r2SCAN meta-GGA predicts that KBeP3O9 (P212121, No. 19) (T/K = 300) has a cubic anharmonic force as a percentage of the harmonic force at classical thermal displacements of 13.